* praseodymium oxybromide (PrOBr) in P4/nmm, tetragonal, O-on-Br antisite, at the chemical potential limit most favorable to the defect: r²SCAN+rVV10 with HSE06 band edges formation energy with the Fermi level at midgap 1.24 eV
* stannite Cu2CdGeSe4 in I-42m, Ge vacancy, in the growth that favours it most: r²SCAN with HSE06 band edges formation energy with the Fermi level at midgap 3.19 eV
* moskvinite-(Y) (KNa2YSi6O15), P dopant on a Si site, Wyck. 8h, x/a = 0, y/b = 0.15, z/c = 0.72, allowed chemical potentials that minimize the defect's E_f: r²SCAN with HSE06 band edges formation energy with the Fermi level at midgap 0.43 eV
* 2H-tungsten diselenide, Nb dopant on a W site, at the chemical potential limit most favorable to the defect: r²SCAN+rVV10 with HSE06 band edges formation energy with the Fermi level at midgap -0.35 eV